First-principles data

trigonal Ga<sub>6</sub>Ta<sub>10</sub>N (P-31m); r2SCAN; unscreened plasma energy of the conduction electrons 2.89 eV; minimum unscreened plasma energy over polarizations 1.92 eV; lowest plasmon energy 20.27 eV; fraction of incident sunlight absorbed by an opaque specimen 45 %; luminous transmittance T<sub>lum</sub> for a 10 nm thin film 18 %; hyperbolic window width 0.00 eV
orthorhombic Ga<sub>2</sub>Ca<sub>3</sub>Si<sub>2</sub> (Immm); r2SCAN; unscreened plasma energy of the conduction electrons 2.74 eV; minimum unscreened plasma energy over polarizations 1.27 eV; lowest plasmon energy 0.77 eV; interband absorption edge 0.65 eV; transparency bandwidth above the plasmon resonance 0.00 eV; fraction of incident sunlight absorbed by an opaque specimen 58 %
orthorhombic ZnNiCa<sub>2</sub> (Amm2); r2SCAN; unscreened plasma energy of the conduction electrons 4.30 eV; minimum unscreened plasma energy over polarizations 3.26 eV; lowest plasmon energy 5.83 eV; plasmonic quality factor −ε<sub>1</sub>/ε<sub>2</sub> at 633 nm 0.41; fraction of incident sunlight absorbed by an opaque specimen 36 %; luminous transmittance T<sub>lum</sub> for a 10 nm thin film 35 %
tetragonal YGeS (I4/mmm); r2SCAN; unscreened plasma energy of the conduction electrons 5.51 eV; minimum unscreened plasma energy over polarizations 1.15 eV; lowest plasmon energy 17.51 eV; plasmonic quality factor −ε<sub>1</sub>/ε<sub>2</sub> at 633 nm 0.53; fraction of incident sunlight absorbed by an opaque specimen 46 %